DFT results

PbSi3O8 [Immm] was studied in DFT-PBEsol, where its Debye temperature derived from elastic moduli equals 680.3 K.